DFT results

At the r2SCAN+rVV10 level, RbKSiSe3 (C2/m) shows a cell volume V of 756.7 Å³ and a number of formula units Z of 4.

According to DFT-r2SCAN, LaCuO3 (Pm-3m) has a cell volume V of 56.74 Å³ and a number of formula units Z of 1.

According to DFT (LDA), ScGe2SbS5 (P3m1) has a cell volume V (9 atoms) of 180.3 Å³ and a volume per atom of 20.03 Å³.

According to PET-OMat-S (machine-learned potential), Pb8SeS5Te2 (Fmm2) has a cell volume V of 1920 Å³, a number of atoms in the cell of 64 and a volume per atom of 30.01 Å³.

According to PBE+U, Tl2NiAsO4 (P21) has a cell volume V of 300.2 Å³ and a number of formula units Z of 2.

At the DFT-PBE level, hexagonal Pd2Ge (P-62m) shows a cell volume V of 138.8 Å³ and a number of formula units Z of 3.

At the DFT-PBEsol level, AlPb (C2/m) shows a cell volume V of 190.8 Å³ and a number of atoms in the cell of 8.

According to DFT-r2SCAN, TiVC (I41md) has a cell volume V (Z = 8) of 287.0 Å³.

According to DFT-r2SCAN, Ca2Ag3Zn (Cm) has a cell volume V (12 atoms) of 268.9 Å³.

According to HISS, Ga5P3Sb2 (R3m) has a cell volume V (hexagonal axes) of 693.8 Å³, a number of formula units Z of 3 and a volume per atom of 23.13 Å³.

According to DFT-r2SCAN, Ta3Cu2 (I4/mmm) has a cell volume V of 155.7 Å³ and a number of atoms in the cell of 10.

According to DFT-r2SCAN, La5YGa6 (Cmmm) has a cell volume V (24 atoms) of 626.2 Å³.

According to DFT (LDA), WRu (Pm-3m) has a cell volume V of 28.92 Å³, a number of atoms in the cell of 2 and a volume per atom of 14.46 Å³.

According to DFT (LDA), WAu (Cmme) has a cell volume V of 128.7 Å³ and a number of formula units Z of 4.

At the MACE-MPA-0 (machine-learned potential) level, HfTi3NbN5 (Imm2) shows a cell volume V of 206.8 Å³ and a number of formula units Z of 2.

According to r2SCAN0, BaHf7IrO16 (P1) has a cell volume V (Z = 1) of 317.0 Å³.